Within r²SCAN, AlTi (P6_3/mmc) is found to have a cell volume V of 66.37 Å³ and a number of formula units Z of 2.

Be2CdS2Se (Cmc21) was studied in HSE06, where its unit cell volume equals 435.8 Å³, its number of formula units Z equals 4 and its volume per atom equals 18.16 Å³.